First-principles data

rev-vdW-DF2 gives CaCuI (P$\bar{3}$m1, #164) a unit-cell volume of 173.5 Å³ and a number of atoms in the cell of 6.

r²SCAN predicts that ScP$_3$O$_9$ (scandium metaphosphate) (Cc, #9) has a conventional cell volume (52 atoms) of 693.2 Å³.

r²SCAN gives Cu$_3$RuO$_5$ (P$\bar{1}$, #2) a unit cell volume of 208.4 Å³, a number of formula units Z of 2 and a volume per atom of 11.58 Å³.

GGA-PBEsol predicts that SiC$_7$ (P$\bar{4}$3m, #215) has a volume of the conventional unit cell (8 atoms) of 54.43 Å³.

GGA-PBE predicts that BaSrTi$_2$O$_6$ (BST50) (Amm2, #38) has a volume of the conventional unit cell of 258.7 Å³ and a number of atoms in the cell of 20.

GFN1-xTB (tight binding) predicts that B$_3$AlNAs$_3$ (P3m1, #156) has a volume of the unit cell (Z = 1) of 106.0 Å³.

GGA-PBEsol gives CsAsS$_2$ (Cm, #8) a unit cell volume of 199.6 Å³ and a number of formula units Z of 2.

rVV10 gives Ge2F2IBr (Cc) a unit cell volume (24 atoms) of 577.9 Å³ and a volume per atom of 24.08 Å³.

GGA-PBE predicts that chlorargyrite (silver chloride) has a cell volume (Z = 4) of 176.1 Å³ and a volume per atom of 22.02 Å³.

r²SCAN predicts that Ca$_2$Rh$_5$B$_4$ (Fmmm, #69) has a volume of the unit cell of 598.8 Å³ and a number of formula units Z of 4.

rev-vdW-DF2 predicts that MoTeSe (P6$_3$mc, #186) has a volume of the unit cell of 136.6 Å³, a number of atoms in the cell of 6 and a volume per atom of 22.77 Å³.

rev-vdW-DF2 predicts that WInOBr$_4$ (C2/m, #12) has a unit cell volume of 361.5 Å³ and a number of formula units Z of 2.

r²SCAN predicts that K$_2$Si$_2$H$_7$ (R3, #146) has a unit cell volume (hexagonal axes, Z = 6) of 1082 Å³.

r²SCAN gives AgAuO2 (P21/c) a cell volume (8 atoms) of 115.7 Å³.

PBE+D3 predicts that SnGeS2Te2 (Pm) (remark: doubtful: this method may have relaxed the cell to another structure than the given one) has a cell volume of 167.7 Å³ and a number of formula units Z of 1.

r²SCAN predicts that Ti3NbMoGa3 (P4mm) has a cell volume V (Z = 1) of 128.6 Å³.

r2SCAN+rVV10 gives Ge$_{34}$Sb$_5$ (P$\bar{1}$, #2) a volume of the conventional unit cell (Z = 2) of 1882 Å³ and a volume per atom of 24.13 Å³.

r²SCAN gives RaTe$_2$ (C2/c, #15) a volume of the unit cell of 532.7 Å³ and a number of formula units Z of 4.

GFN1-xTB (tight binding) predicts that B3AlP3As (Amm2) has a conventional cell volume of 233.8 Å³, a number of formula units Z of 2 and a volume per atom of 14.61 Å³.

r²SCAN predicts that CsCu3O2 (P-3m1) has a unit cell volume (Z = 1) of 126.2 Å³ and a volume per atom of 21.04 Å³.

PET-MAD-S 1.6 (machine-learned potential) gives AlB$_4$N$_5$ (I$\bar{4}$m2, #119) a cell volume (20 atoms) of 133.6 Å³ and a volume per atom of 6.681 Å³.

r2SCAN+rVV10 gives Ba$_5$BeB$_2$N$_6$ (I4/mmm, #139) a unit cell volume of 545.4 Å³ and a number of atoms in the cell of 28.

GGA-PBEsol predicts that PtCuPTe$_2$ (Cmc2$_1$, #36) has a volume of the unit cell (20 atoms) of 422.4 Å³.

optPBE-vdW gives Ta4RhSn (I422) a cell volume of 222.9 Å³, a number of formula units Z of 2 and a volume per atom of 18.57 Å³.

GGA-PBE gives RhAl (R-3m) a conventional cell volume (hexagonal axes, Z = 3) of 81.11 Å³ and a volume per atom of 13.52 Å³.

r2SCAN+rVV10 gives PtNi$_3$S$_6$ (R3, #146) a unit cell volume (hexagonal axes) of 459.9 Å³, a number of formula units Z of 3 and a volume per atom of 15.33 Å³.

GGA-PBEsol gives Hg$_2$CaGe (Fm$\bar{3}$m, #225) a volume of the conventional unit cell of 357.2 Å³ and a number of atoms in the cell of 16.

r²SCAN predicts that KFeIO$_6$ (P312, #149) has a cell volume of 130.8 Å³ and a number of atoms in the cell of 9.

r2SCAN+U gives MnV$_3$O$_6$ (P1, #1) a unit-cell volume (Z = 1) of 103.4 Å³.

r²SCAN predicts that BaRa$_2$Ga$_3$Si$_3$H$_3$ (R3, #146) has a volume of the unit cell (hexagonal axes) of 779.9 Å³ and a number of atoms in the cell of 36.

GFN1-xTB (tight binding) predicts that B$_2$AsN (P$\bar{4}$m2, #115) has a unit-cell volume (4 atoms) of 38.25 Å³.

SG4 predicts that KAuF$_4$ (potassium tetrafluoroaurate) (P4/mmm, #123) has a unit cell volume of 116.1 Å³ and a number of formula units Z of 1.